- Hf2SC MAX phase: PET-MAD-S 1.6 (machine-learned potential) cell volume (Z = 2) 118.9 Å³
- MoS (space group Pnma): r²SCAN+rVV10 cell volume 816.0 Å³, number of formula units Z 24
- NbTaSb4 (space group Cm): DFT-r2SCAN cell volume 273.8 Å³, number of formula units Z 2
- GaVTi2 (space group Fm-3m): DFT-r2SCAN cell volume 249.6 Å³, number of atoms in the cell 16
- AlIn2Sc3N6 (space group P-3m1): DFT-PBEsol cell volume (Z = 1) 133.8 Å³
- IrSr6Ba8 (space group R-3): r²SCAN+D3(BJ)-ATM cell volume (hexagonal axes, Z = 3) 2574 Å³, volume per atom 57.20 Å³
- MnNb2O7 (space group C2/c): DFT-r2SCAN cell volume 440.8 Å³, number of formula units Z 4, volume per atom 11.02 Å³
- CaLa4Y5 (space group C2/m): DFT-r2SCAN cell volume 719.2 Å³, number of formula units Z 2
- PbThI6 (space group P-31c): r²SCAN+rVV10 cell volume 709.8 Å³, number of formula units Z 2
- Sn2CdBeP4 (space group I-4): RPBE cell volume 377.7 Å³, number of atoms in the cell 16
- Pb2HfO6 (space group P42/mnm): DFT-r2SCAN cell volume (Z = 2) 244.1 Å³
- Mn2MgS3 (space group P63/mcm): DFT-r2SCAN cell volume (12 atoms) 208.6 Å³
- ordered NbAs0.5P0.5 (space group Imm2): PET-OMat-S (machine-learned potential) cell volume 408.4 Å³, number of atoms in the cell 24
- LiH (space group Fm-3m): DFT-PBE cell volume 64.41 Å³, number of atoms in the cell 8, volume per atom 8.052 Å³
- Au3Sn (space group Fm-3m): DFT-PBEsol cell volume 299.2 Å³, number of atoms in the cell 16
- Ag2Ca3Ba2 (space group C2/m): rev-vdW-DF2 (remark: doubtful: it relaxed to a cell whose proportions differ from the given one's by over 8%) cell volume (14 atoms) 530.3 Å³
- IrTh2I2 (space group R-3m): r²SCAN+rVV10 cell volume (hexagonal axes) 504.5 Å³, number of atoms in the cell 15, volume per atom 33.63 Å³
- SrRhAl6 (space group P4/mmm): DFT-PBEsol cell volume (Z = 1) 155.6 Å³, volume per atom 19.44 Å³
- W3Se4S2 (space group P-6m2): rev-vdW-DF2 cell volume (Z = 1) 250.5 Å³, volume per atom 27.83 Å³
- Pb4SnSe2Te3 (space group R3m): DFT-HSE06 cell volume (hexagonal axes) 958.6 Å³, number of atoms in the cell 30
- ordered In0.5Ga0.5As (space group P3m1): DFT-PBE cell volume 213.8 Å³, number of atoms in the cell 8, volume per atom 26.72 Å³
- ScHfGa (space group P4/nmm): DFT-r2SCAN cell volume (6 atoms) 125.7 Å³
- Sn2InAg (space group P-3m1): PET-OMat-S (machine-learned potential) cell volume (4 atoms) 109.7 Å³, volume per atom 27.42 Å³
- YMn2PdO6 (space group Cmmm): DFT-r2SCAN cell volume (Z = 2) 223.8 Å³, volume per atom 11.19 Å³